DFT results

Q: What does r²SCAN+rVV10 shifted to the HSE06 gap give for Sr5PbTe6 in C2/m?
A: The static refractive index n(0) is 2.52, the electronic part of the relative permittivity (εel) is 6.35, the index of refraction at 589 nm is 2.75, the static electronic birefringence is 0.002, the double refraction for 589 nm light is 0.004 and the Abbe's number is 8.6.